DFT results

- Hf3Si2 (P4/mbm, no. 127): DFT (r2SCAN) density 10.96 g/cm³, energy above competing phases -21 meV/atom, cohesive energy 6.53 eV/atom, states at Fermi level 0.64 per eV per atom [expt.: density = 10.92 g/cm³ (U3Si2 type)]
- Ti2VS3 (P6322, no. 182): DFT (r2SCAN) density 4.688 g/cm³, mean distance to the nearest neighbour 2.442 Å, lattice constant a 5.625 Å, lattice constant c 6.278 Å, mean distance from Ti to its 6 nearest neighbours 2.449 Å, mean distance from V to its 6 nearest neighbours 2.439 Å